Computed values

Formula, Symmetry, System, Method, Result, expt.
orthorhombic Nb2S6Te3W, Pmc21, -, r²SCAN, middle principal plasma frequency normalised by the highest 0.86; solar absorptance αs (flat surface) 55 %; daylight transmittance at a film thickness of 10 nm 54 %; localized surface plasmon resonance quality factor −ε1/ε2 at 633 nm 0.00; reflectance R at λ = 633 nm 40 %; reflectivity difference ΔR between polarisations at λ = 633 nm 33 points, -
orthorhombic InOY3, Ama2, "(001)-oriented surface, Y termination above In", r²SCAN+rVV10, WF 3.65 eV, -
monoclinic Mg(NO3)2·2H2O, P21/c, -, r²SCAN+rVV10, electron affinity of an isolated layer 3.23 eV; monolayer thickness excluding van der Waals radii 4.35 Å; stacking period per layer in the parent crystal 5.68 Å; closest atomic contact between neighboring layers 1.94 Å, -
Ta3Nb2CN4, P3m1, -, PET-OMat-S (machine-learned potential), heat of formation -1.02 eV/atom, -
tetragonal Co6NbTa, P4/mmm, superlattice period 1 + 1, PBEsol, density of electronic states g(E) within roughly 0.4 eV on either side of the Fermi level 1.079 states/eV per atom, -
Al0.1875Ga0.8125As/GaAs0.6875Sb0.3125 on GaAs(001), -, -, HSE06+SOC, ΔEc (GaAs0.6875Sb0.3125 relative to Al0.1875Ga0.8125As) -0.0438 eV; ΔEv (Al0.1875Ga0.8125As relative to GaAs0.6875Sb0.3125) -0.582 eV; calculated band gap of Al0.1875Ga0.8125As 1.53 eV; calculated band gap of GaAs0.6875Sb0.3125 0.909 eV, -
tetragonal AsO4Ru, I41md, -, r²SCAN, Vzz at the Ru nucleus -11.7 ×10²¹ V/m²; (Vxx − Vyy)/Vzz at the Ru site 0.74; Ru NQCC (absolute value) 130 MHz; highest pure quadrupole resonance frequency of ruthenium 35.9 MHz; Vzz at the As nucleus 7.07 ×10²¹ V/m²; (Vxx − Vyy)/Vzz at the As site 0.48, -
C18H12N2NiO4, C2/m, -, r²SCAN+rVV10 shifted to the HSE06 gap, RI (long-wavelength limit) 1.75; electronic contribution to the dielectric constant 3.06; index of refraction n for 589 nm light 1.80; optical birefringence (λ → ∞) 0.267; double refraction for 589 nm light 0.308; Abbe number Vd 20, -
triclinic Cl3CrRb, P-1, -, HSE06, maximum absolute site-projected moment within Cr spheres 3.42 μB, -
orthorhombic HgPbSTe, Pmm2, in the CdHgSTe lattice, SOGGA, softest optical mode frequency at q = 0 (negative if unstable) -73.00 cm^-1, -
orthorhombic La2O4Pt, Cmce, temp. 300 K, r²SCAN, phonon frequency at which cumulative κ_lat reaches 50% of the total 59 cm^-1; phonon frequency at which cumulative κ_lat reaches 90% of the total 198 cm^-1, -
rhombohedral InS, R-3m, electrons in the conduction band, HSE06+SOC, thermoelectric power (TEP) at 900 K with doping of 1e+18 per cubic centimetre -427 μV/K; thermoelectric power (TEP) at 900 K with doping of 1e+19 per cubic centimetre -237 μV/K; thermoelectric power (TEP) at 900 K with doping of 1e+20 per cubic centimetre -102 μV/K, -
Ca3Co(CN)3, P63/m, at 300 K, r²SCAN, median phonon group velocity (heat-carrying modes) 2.9 km s⁻¹, -
orthorhombic MnO2, Pbcn, -, "HSE06, on the structure from r²SCAN+U, of the electrons alone, at long wavelengths", refractive index from the HSE06 hybrid functional 2.919; HSE06-calculated refractive-index anisotropy Δn 0.188, MnO2 (phase not stated): refractive index 2.4
BaMgIr, P4/nmm, -, r²SCAN+rVV10, shear modulus of elasticity 23 GPa; tensile modulus 59 GPa, -
tetragonal Ge2NiRuSr, I-4m2, under biaxial strain of -1.5% in the (001) plane, r²SCAN, softest optical mode frequency at q = 0 (negative if unstable) 129.6 cm^-1, -